Simulation summary

1. SmHoO2Se in P21/m: r²SCAN (remark: 4f levels left out) ΔE$_{hull}$ 9 meV per atom, ρ$_{calc}$ 7.43 g/cm^3
2. K2TiSi3O9 in P63/m: r²SCAN ΔE$_{hull}$ 0.0 meV per atom, crystal binding energy relative to isolated atoms 6.03 eV per atom, ρ$_{calc}$ 2.97 g/cm^3
3. IPSr$_2$ in R-3m: r2SCAN+rVV10 ΔE$_{hull}$ 0.0 meV per atom, crystal binding energy relative to isolated atoms 3.90 eV per atom, ρ$_{calc}$ 4.05 g/cm^3, formation energy E$_f$ calculated with spin–orbit coupling (SOC) -1.675 eV per atom
4. Cs2Bi(CO3)2 in C2/m: r²SCAN ΔE$_{hull}$ 66 meV per atom, crystal binding energy relative to isolated atoms 4.86 eV per atom, ρ$_{calc}$ 4.64 g/cm^3, formation energy E$_f$ calculated with spin–orbit coupling (SOC) -1.572 eV per atom
5. CuO$_8$ScW$_2$ in C2/c: r²SCAN ΔE$_{hull}$ 1 meV per atom, crystal binding energy relative to isolated atoms 6.31 eV per atom, ρ$_{calc}$ 7.35 g/cm^3, formation energy E$_f$ calculated with spin–orbit coupling (SOC) -2.418 eV per atom
6. O$_3$Rb$_4$Sn in Cc: r2SCAN+rVV10 ΔE$_{hull}$ 9 meV per atom, crystal binding energy relative to isolated atoms 3.38 eV per atom, ρ$_{calc}$ 4.24 g/cm^3, formation energy E$_f$ calculated with spin–orbit coupling (SOC) -1.465 eV per atom
7. C$_2$KO$_6$Sb in C2/c: r²SCAN ΔE$_{hull}$ 28 meV per atom, crystal binding energy relative to isolated atoms 5.10 eV per atom, ρ$_{calc}$ 3.09 g/cm^3, formation energy E$_f$ calculated with spin–orbit coupling (SOC) -1.524 eV per atom
8. Cu$_2$GdLaO$_2$S$_2$ in P4mm: r²SCAN ΔE$_{hull}$ 15 meV per atom, crystal binding energy relative to isolated atoms 5.65 eV per atom, ρ$_{calc}$ 6.66 g/cm^3
9. ZrHTeI in R3m: r2SCAN+rVV10 ΔE$_{hull}$ 0.0 meV per atom, crystal binding energy relative to isolated atoms 4.03 eV per atom, ρ$_{calc}$ 6.26 g/cm^3, formation energy E$_f$ calculated with spin–orbit coupling (SOC) -0.955 eV per atom
10. CuScTe$_2$ in C2/m: r2SCAN+rVV10 ΔE$_{hull}$ 14 meV per atom, crystal binding energy relative to isolated atoms 4.25 eV per atom, ρ$_{calc}$ 6.04 g/cm^3, formation energy E$_f$ calculated with spin–orbit coupling (SOC) -0.902 eV per atom
11. CsRb2YBr6 in P21/c: r2SCAN+rVV10 ΔE$_{hull}$ 38 meV per atom, crystal binding energy relative to isolated atoms 3.65 eV per atom, ρ$_{calc}$ 3.69 g/cm^3
12. MoS$_3$SeW in P3m1: r2SCAN+rVV10 ΔE$_{hull}$ 10 meV per atom, crystal binding energy relative to isolated atoms 5.27 eV per atom, ρ$_{calc}$ 6.73 g/cm^3, formation energy E$_f$ calculated with spin–orbit coupling (SOC) -0.872 eV per atom
13. KPaPbS$_4$ in Imma: r2SCAN+rVV10 ΔE$_{hull}$ 51 meV per atom, crystal binding energy relative to isolated atoms 4.73 eV per atom, ρ$_{calc}$ 4.64 g/cm^3, formation energy E$_f$ calculated with spin–orbit coupling (SOC) -1.387 eV per atom
14. AsIrSb in P2$_1$/c: r²SCAN ΔE$_{hull}$ 0.0 meV per atom, crystal binding energy relative to isolated atoms 4.70 eV per atom, ρ$_{calc}$ 10.81 g/cm^3, formation energy E$_f$ calculated with spin–orbit coupling (SOC) -0.512 eV per atom [experiment: density 11.04 g/cm³ (arsenopyrite, 298 K)]
15. BCuLaO$_5$Ra in P4bm: r²SCAN ΔE$_{hull}$ 0.0 meV per atom, crystal binding energy relative to isolated atoms 5.98 eV per atom, ρ$_{calc}$ 7.15 g/cm^3, formation energy E$_f$ calculated with spin–orbit coupling (SOC) -2.684 eV per atom
16. AgI$_6$K$_5$ in C2/m: r2SCAN+rVV10 ΔE$_{hull}$ 35 meV per atom, crystal binding energy relative to isolated atoms 2.80 eV per atom, ρ$_{calc}$ 3.69 g/cm^3, formation energy E$_f$ calculated with spin–orbit coupling (SOC) -1.407 eV per atom
17. NNiO$_5$P in Pmn2$_1$: r2SCAN+U+rVV10 ΔE$_{hull}$ 230 meV per atom, ρ$_{calc}$ 2.76 g/cm^3
18. H$_7$KMg$_2$Rb$_2$ in I4/mmm: r²SCAN ΔE$_{hull}$ 2 meV per atom, crystal binding energy relative to isolated atoms 2.18 eV per atom, ρ$_{calc}$ 2.39 g/cm^3
19. Ba$_3$O$_9$Rh$_2$Ru in R3m: r²SCAN ΔE$_{hull}$ 0.0 meV per atom, crystal binding energy relative to isolated atoms 5.21 eV per atom, ρ$_{calc}$ 6.90 g/cm^3
20. brucite H$_2$MgO$_2$: r2SCAN+rVV10 ΔE$_{hull}$ 0.0 meV per atom, crystal binding energy relative to isolated atoms 4.35 eV per atom, ρ$_{calc}$ 2.47 g/cm^3 [experiment: cohesive energy 2005.9 kJ/mol (298.15 K, atomisation enthalpy at 298 K), density 2.39 g/cm³ (brucite, given as specific gravity)]
21. BrClH$_2$Rb$_4$ in P2/m: r2SCAN+rVV10 ΔE$_{hull}$ 20 meV per atom, crystal binding energy relative to isolated atoms 2.53 eV per atom, ρ$_{calc}$ 2.97 g/cm^3
22. AmFrO$_8$W$_2$ in P-1: r2SCAN+U ΔE$_{hull}$ 15 meV per atom, ρ$_{calc}$ 9.14 g/cm^3
23. O$_4$PdPu in P2$_1$/c: r2SCAN+U ΔE$_{hull}$ 164 meV per atom, ρ$_{calc}$ 8.57 g/cm^3
24. Cl$_6$CuFr$_2$In in Fm-3m: r2SCAN+rVV10 ΔE$_{hull}$ 22 meV per atom, ρ$_{calc}$ 5.22 g/cm^3, formation energy E$_f$ calculated with spin–orbit coupling (SOC) -1.680 eV per atom
25. CuF$_6$Rb$_3$ in I4/m: r²SCAN ΔE$_{hull}$ 0.0 meV per atom, crystal binding energy relative to isolated atoms 3.69 eV per atom, ρ$_{calc}$ 4.04 g/cm^3
26. Fr2SnAt2Cl2 in I4/mmm: r2SCAN+rVV10 ΔE$_{hull}$ 0.0 meV per atom, ρ$_{calc}$ 5.73 g/cm^3, formation energy E$_f$ calculated with spin–orbit coupling (SOC) -1.414 eV per atom
27. As$_6$PuSr$_3$Th$_2$ in C2/m: r2SCAN+rVV10 ΔE$_{hull}$ 6 meV per atom, crystal binding energy relative to isolated atoms 4.90 eV per atom, ρ$_{calc}$ 6.82 g/cm^3, formation energy E$_f$ calculated with spin–orbit coupling (SOC) -1.520 eV per atom
28. C2H8AsNO6 in P21/c: r2SCAN+rVV10 ΔE$_{hull}$ 103 meV per atom, crystal binding energy relative to isolated atoms 4.16 eV per atom, ρ$_{calc}$ 2.28 g/cm^3
29. C$_{14}$H$_{10}$F$_2$O$_4$S$_2$ in P-1: r2SCAN+rVV10 ΔE$_{hull}$ 350 meV per atom, crystal binding energy relative to isolated atoms 4.98 eV per atom, ρ$_{calc}$ 1.74 g/cm^3
30. C24H30N2O6 in P1: r2SCAN+rVV10 ΔE$_{hull}$ 188 meV per atom, crystal binding energy relative to isolated atoms 4.78 eV per atom, ρ$_{calc}$ 1.34 g/cm^3
31. MgS$_4$SiTl$_2$ in I-42m: r²SCAN ΔE$_{hull}$ 35 meV per atom, crystal binding energy relative to isolated atoms 3.71 eV per atom, ρ$_{calc}$ 5.05 g/cm^3, formation energy E$_f$ calculated with spin–orbit coupling (SOC) -0.873 eV per atom
32. BaCoLa$_8$O$_{26}$Si$_6$ in P1: r2SCAN+U ΔE$_{hull}$ 9 meV per atom, ρ$_{calc}$ 5.41 g/cm^3